First-principles data

orthorhombic Ba2Pd3In5 (space group #72) was studied in DFT (r2SCAN), where its theoretical density equals 7.45 g/cc, its decomposition energy (negative if stable) equals 32 meV atom⁻¹, its cohesive energy equals 3.47 eV/atom and its D(EF) equals 0.56 per eV per atom.
orthorhombic Li3Mg2Ni2IrO8 (space group #35) was studied in r2SCAN+U, where its theoretical density equals 5.80 g/cc and its decomposition energy (negative if stable) equals 36 meV atom⁻¹.
Within DFT (r2SCAN), trigonal SnTaAsO6 (space group #149) is found to have a theoretical density of 7.344 g/cc, a mean nearest-neighbour distance of 2.016 angstrom, an a of 5.243 angstrom, a lattice parameter c of 4.469 angstrom and an average of the 6 shortest interatomic distances from the Ta site of 1.989 angstrom.
trigonal Sc2S (space group #164) was studied in r2SCAN+rVV10, where its theoretical density equals 3.29 g/cc, its cohesive energy equals 5.26 eV/atom and its D(EF) equals 0.556 per eV per atom.